r²SCAN gives the (2 0 -1) face of monoclinic TlTi5Se8 (C2/m) (terminated by half a layer of Tl over Se) a WF of 3.92 eV.
HSE06+BSE gives rhombohedral YOI (R-3m) (biaxial ε_∥ = +2.4%, (0001) plane) an E_b (lowest direct exciton) of 0.399 eV and a n at 589 nm including e–h interaction of 2.198.
r²SCAN predicts that Sc5Mg2Rh2Pd (P4/mbm) has a C_abs/V of a small sphere in water (400–700 nm) of 21 μm²/μm³ and a C_abs/V of a small sphere in water (700–1350 nm) of 5.7 μm²/μm³.
r²SCAN+rVV10 predicts that Fm-3m LaSe(100) deposited on Fm-3m Cu(111) has a work of separation of 1.73 J m-2, a shortest film–substrate distance of 2.75 Å and a contact potential difference (CPD) of -2.68 eV.
r²SCAN predicts that cubic Dy3Au3As4 (I-43d) has a crystal density of 10.76 g/cm3 and an energy above the convex hull of competing phases of 136 meV per atom.
r²SCAN gives orthorhombic ScIrAl2 (Cmcm) a Drude plasma frequency of 4.41 eV, a root-mean-square Fermi velocity of 4.79 ×10⁵ m/s, a ρλ of 12.9 ×10⁻¹⁶ Ω m², a plasma frequency along the direction where it is lowest of 3.93 eV, a max. plasma freq. of 4.71 eV and a ρλ product along the best axis of 11.8 ×10⁻¹⁶ Ω m².
MGGAC predicts that Ba2MnTaO6 (Fm-3m) (on the lattice of Ba2YbTaO6) has a net magnetization of 0.40 μ_B/atom.
r²SCAN+U gives cubic SrNpF6 (Fm-3m) a shortest Np–F bond length of 2.17 Å and a shortest Sr–F bond length of 2.42 Å.
HSE06 gives trigonal Rb3CaV2F9 (P-3m1) a size of the largest magnetic moment inside any vanadium atomic sphere of 2.27 μB.
r²SCAN gives tetragonal CrAu4 (I4/m) a bulk modulus of 144 GPa.
r²SCAN gives rhombohedral Li4SnSb2 (R-3m) a Sn 5s orbital occupancy per atom of 1.9, a centre of gravity of the occupied Sn 5s states with respect to the top of the valence band of -6.27 eV, a Sn 5p orbital occupancy per atom of 2.4, a Sb 5s orbital occupancy per atom of 1.7, a centre of gravity of the occupied Sb 5s states with respect to the top of the valence band of -8.89 eV and a Sb 5p orbital occupancy per atom of 4.3.
PET-OMAD-S (machine-learned potential) predicts that cubic ordered InSb0.25P0.75 (Pm-3m) has a bulk modulus of 72 GPa.
r²SCAN+rVV10 gives Tl4Y3BiSe8 (R-3m) a calculated band gap of 0.93 eV.
r²SCAN predicts that the (011) surface of TaSn2 (Fddd) (ending in Sn over Ta) has a surface energy of 1.15 J m-2.
r²SCAN gives Ti2CoIr2CuIn2 (P-4m2) a stiffness coefficient c11 of 278 GPa, a stiffness coefficient c12 of 107 GPa, a stiffness coefficient c13 of 161 GPa, a stiffness coefficient c33 of 220 GPa, a stiffness coefficient c44 of 85.2 GPa and a stiffness coefficient c66 of 31.6 GPa.
r²SCAN+rVV10 predicts that orthorhombic Nb(S2)(P2S6) (Cmce) (at a temperature of 300 K) has a grain-interior phonon thermal conductivity parallel to a at 100 nm grain size of 2.5 W m-1 K-1, an intragrain lattice thermal conductivity along b for a grain size of 100 nm of 1.4 W m-1 K-1 and an intragrain lattice thermal conductivity along c for a grain size of 100 nm of 0.43 W m-1 K-1.
PET-MAD-S 1.6 (machine-learned potential) gives tetragonal Pb4C3Ge (I-42m) an elastic stiffness constant C44 of 47.42 GPa, a Poisson's ratio ν_H in the Hill approximation of 0.275, a longitudinal acoustic velocity (polycrystalline average) of 3.618 km s⁻¹, a transverse wave speed c_T in a polycrystalline solid of 2.014 km s⁻¹ and a Debye temperature from elastic constants of 239.2 K.
r²SCAN gives hexagonal Cs3LaTe2O9 (P63/mmc) a calculated smallest direct gap including spin–orbit coupling (SOC) of 3.56 eV.
r²SCAN+rVV10 with HSE06 band edges predicts that a Si dopant on a Ga site in tetragonal CuGa3As2Te2 (P-4m2) (1d (0, 0, 0.5), growth limit minimizing the defect's ΔH_f) has an E_form (E_F at midgap) of 0.70 eV.
r²SCAN gives Na3AmF6 (P21/c) a μ_0M_s of 0.48 T.
r²SCAN with HSE06 band edges gives F vacancy in ZrF4 (P21/c) (site 4e at 0.14 0.66 0.52) an E(+/0) - E_VBM of 6.98 eV and an E_CBM - E(+/0) of 0.87 eV.
r²SCANh predicts that tetragonal MnPo (P4/nmm) has a net magnetization of 0.00 μ_B/atom.
r²SCAN gives tetragonal TiMnCo2 (P4/mmm) a calculated band gap of 0.00 eV.
r²SCAN predicts that orthorhombic ordered In0.2Al0.8Sb (Imm2) has a n (E ∥ a) of 3.286, a refractive index for light polarized along the b axis of 3.296 and an index of refraction for c-polarized light of 3.288.